Calculated properties

Boltzmann equation in r2SCAN predicts that pyrochlore lanthanum hafnium oxide (temperature: 300) has a mean lattice thermal conductivity in r2SCAN at 300 K of 3 W/(m K), a lattice thermal conductivity in its worst direction at 300 K by the Boltzmann equation in r2SCAN of 2.96 W/(m K), a ratio of the best direction's lattice thermal conductivity to the worst's at 300 K by the Boltzmann equation in r2SCAN of 1.00, a mean width of the phonons, as a share of their frequency, at 300 K by the Boltzmann equation in r2SCAN of 4.05 % and a share of the lattice thermal conductivity that is tunnelling between modes at 300 K by the Boltzmann equation in r2SCAN of 19.51 %.